Calculations on L21 Pd2TiIn with HSEsol yield a volume of the conventional unit cell (16 atoms) of 255.0 Å³ and a volume per atom of 15.94 Å³.

Calculations on L12 Au3Ni [Pm-3m] with PBEsol yield a cell volume of 61.61 Å³, a number of formula units Z of 1 and a volume per atom of 15.40 Å³.

With EAM (force field), we obtain for W2Ta [Fmmm] a unit-cell volume (12 atoms) of 197.4 Å³.

Calculations on LiNi2Ge [Immm] with r2SCAN yield a cell volume V (Z = 2) of 88.60 Å³.

Calculations on Bi2ThO4Te [P4/mmm] with HSE06 yield a unit cell volume of 144.4 Å³ and a number of formula units Z of 1.

Calculations on ordered CuTe0.5Se0.5 [P4mm] with r²SCAN+rVV10 yield a volume of the conventional unit cell of 82.04 Å³ and a number of atoms in the cell of 4.

Calculations on CdMnS2 [Cm] with PET-OMat-S+D3(BJ) (machine-learned potential) yield a conventional cell volume (Z = 6) of 553.8 Å³.

With SCAN, we obtain for RbScO2 [P63/mmc] a unit cell volume of 116.9 Å³, a number of atoms in the cell of 8 and a volume per atom of 14.61 Å³.

With MACE-MPA-0 (machine-learned potential), we obtain for BaFeRhO6 [P312] a cell volume of 137.7 Å³, a number of formula units Z of 1 and a volume per atom of 15.31 Å³.

With r2SCAN, we obtain for Cu4FeGe2S7 [C2] a volume of the conventional unit cell (28 atoms) of 513.5 Å³.

Calculations on platinum monogermanide [P63/mmc] with MS2 yield a unit-cell volume (Z = 2) of 67.25 Å³ and a volume per atom of 16.81 Å³.

With r2SCAN, we obtain for iron disilicide [P4/mmm] a unit cell volume of 36.75 Å³ and a number of formula units Z of 1.

With PBEsol, we obtain for MgVN2 [R-3m] a unit cell volume (hexagonal axes, Z = 3) of 108.1 Å³.

Calculations on Sn5SSeTe3 [Cm] with r2SCAN yield a cell volume V of 606.1 Å³ and a number of atoms in the cell of 20.

With PBE, we obtain for HfZr2Nb2O10 [R-3m] a unit cell volume (hexagonal axes) of 487.0 Å³, a number of formula units Z of 3 and a volume per atom of 10.82 Å³.

With PET-OMat-S+D3(BJ) (machine-learned potential), we obtain for 3R-tungsten(IV) selenide [R3m] a conventional cell volume (hexagonal axes, 9 atoms) of 179.8 Å³ and a volume per atom of 19.98 Å³.

Calculations on SrSnSe2 [Cm] with PBEsol yield a volume of the conventional unit cell of 227.8 Å³, a number of atoms in the cell of 8 and a volume per atom of 28.48 Å³.

Calculations on iron thiochromite [C2/m] with r2SCAN yield a unit cell volume of 189.8 Å³ and a number of formula units Z of 2.

With MACE-MPA-0 (machine-learned potential), we obtain for TiVMo2N4 [P3m1] a volume of the conventional unit cell (8 atoms) of 77.50 Å³.

Calculations on YNiGeSi [Cmcm] with PBEsol yield a unit cell volume of 264.1 Å³ and a number of formula units Z of 4.

Calculations on Na2AgSb [Cmcm] with r²SCAN+rVV10 yield a volume of the conventional unit cell of 408.6 Å³ and a number of formula units Z of 4.

With r2SCAN, we obtain for Li7US6 [R3] a volume of the unit cell (hexagonal axes, 42 atoms) of 780.4 Å³.

Calculations on CaZn2N2 [P-3m1] with r2SCAN yield a unit cell volume (Z = 1) of 61.35 Å³.

With r2SCAN, we obtain for CdGaSbTe [Pmn21] a volume of the conventional unit cell of 254.5 Å³ and a number of atoms in the cell of 8.

With r²SCAN+U+rVV10, we obtain for VOI2 [Immm] a unit cell volume of 202.0 Å³ and a number of atoms in the cell of 8.

With HSE06, we obtain for cubic caesium lead chloride a unit cell volume of 185.3 Å³ and a number of atoms in the cell of 5.

Calculations on KGaTe2 [I-42d] with M06-SX yield a volume of the unit cell (16 atoms) of 569.1 Å³.

With HSE06, we obtain for NaInTe2 [I-42d] a volume of the unit cell of 616.8 Å³, a number of atoms in the cell of 16 and a volume per atom of 38.55 Å³.

Calculations on LuAuO2 [R-3m] with r2SCAN yield a conventional cell volume (hexagonal axes) of 189.0 Å³, a number of formula units Z of 3 and a volume per atom of 15.75 Å³.

With HSE06, we obtain for Fr2TiF6 [Fm-3m] a conventional cell volume of 823.7 Å³, a number of formula units Z of 4 and a volume per atom of 22.88 Å³.

With PBEsol, we obtain for CoCu [P-6m2] a conventional cell volume of 21.70 Å³, a number of formula units Z of 1 and a volume per atom of 10.85 Å³.

With PBE+D4, we obtain for Al2NP [P3m1] a volume of the conventional unit cell of 59.28 Å³ and a number of atoms in the cell of 4.